Crystal  Symmetry  Method  Direct absorption at 589 nm [per μm]  Efficiency of an ideal solar cell 0.5 μm thick by direct absorption [%]
LiHfRhSn  F-43m  r2SCAN shifted to the HSE06 gap  0.00  11.7